N12 gives TiMo2Zr6N3 [C2/m] a N(E) within ~0.4 eV of EF of 0.692 states/eV per atom.
r2SCAN+rVV10 predicts that a nickel dopant on a cobalt site in BCo₆Zr₂ [Fm-3m, cubic] (sublattice concentration 1/24) has a N(E) within ~0.4 eV of EF of 0.399 states/eV per atom, an electron spin polarization in an energy window around EF of -54.51 %, a total magnetization of the cell of 10.44 μB and a maximum local spin moment of 0.786 μB.
rev-vdW-DF2 predicts that Fe₄O₅ [Cmcm, orthorhombic] (remark: not the ground state) has a N(E) within ~0.4 eV of EF of 1.060 states/eV per atom, an electron spin polarization in an energy window around EF of -42.75 % and a maximum local spin moment of 3.699 μB.
DFT (PBEsol) gives As₂SeSiY₄ [I-4m2, tetragonal] a N(E) within ~0.4 eV of EF of 0.190 states/eV per atom.